DFT results

Task: estimate the PET-MAD-S 1.6+D3(BJ) (machine-learned potential) result for CdSe (R-3m, #166).
Answer: unit cell volume (hexagonal axes) 360.6 Å³ and number of formula units Z 6

Q: What does PBE give for Au2SiP2 (Cmcm, #63)?
A: The unit cell volume is 403.7 Å³ and the number of formula units Z is 4.

Task: estimate the r2SCAN+rVV10 result for Mg11HgAs8 (I41, #80).
Answer: volume of the unit cell (160 atoms) 3797 Å³ and volume per atom 23.73 Å³

Q: What does LDA give for C12H8Br2AgN4 (P-1, #2)?
A: The volume of the conventional unit cell (Z = 1) is 299.2 Å³.

Q: What does r2SCAN give for thiospinel CuTi2S4 (Fd-3m)?
A: The unit cell volume is 994.6 Å³, the number of atoms in the cell is 56 and the volume per atom is 17.76 Å³.

Q: What does r2SCAN give for FrLi3Cl4 (Cmcm, #63)?
A: The unit cell volume (Z = 4) is 746.9 Å³.

Q: What does r2SCAN give for Dy2PdGe6 (Cmce, #64)?
A: The unit cell volume (Z = 8) is 1417 Å³.

Task: estimate the PBEsol result for rock-salt ScSe (Fm-3m).
Answer: unit-cell volume (8 atoms) 157.6 Å³ and volume per atom 19.69 Å³

Q: What does r2SCAN give for Rb12Au5Bi (Immm)?
A: The conventional cell volume is 1638 Å³, the number of formula units Z is 2 and the volume per atom is 45.49 Å³.

Task: estimate the r2SCAN result for Sr2NiIrO6 (Fm-3m, #225).
Answer: conventional cell volume 483.2 Å³, number of atoms in the cell 40 and volume per atom 12.08 Å³

Q: What does PBEsol give for CoPdPt2N (P4/mmm, #123)?
A: The volume of the conventional unit cell is 63.61 Å³ and the number of formula units Z is 1.

Q: What does PBE give for TaCr2CN2 (Amm2, #38)?
A: The unit-cell volume (12 atoms) is 110.3 Å³.